## double perovskite CaFeTi₂O₆
r2SCAN+U results
net magnetic moment: 0.40 μB per atom

## Y₂Zr₅O₁₃ [P1̄]
r2SCAN meta-GGA results
net magnetic moment: 0.00 μB per atom